Compound & Space group & System & Functional & Result \\
\hline
AsBaPRh₂ & Cmcm & - & r²SCAN & computed band gap 0.00 eV \\
In2Ga2Al3Sb7 & P1 & Si substituting for Sb (site 3 of 7), 1 in 14 & r²SCAN & a 4.372 Å; lattice constant b 7.619 Å; c-axis length 13.32 Å; average bond length at the dopant site (4 nearest neighbors) 2.484 Å; relative change in volume per atom -1.893 % \\
CLiNi₃ & Pm3̄m & - & LDA & magnetization M 0.00 Bohr magnetons per atom \\
RbCsTe & P4/nmm & - & r²SCAN & V/N 51.1 Å³/atom \\